Computed values

C₅H₄CdN₂O₅ [P2₁/c] / r2SCAN+rVV10 / in-plane conduction-band effective mass: 2.8 m_0 / n-type DOS effective mass: 4.6 m_0 / Nc at room temperature: 2.5e+20 per cm³ / gap to the next-higher conduction band: 0.00 eV / hole effective mass mh*: 4.2 m_0 / effective hole mass in the layer plane: 15 m_0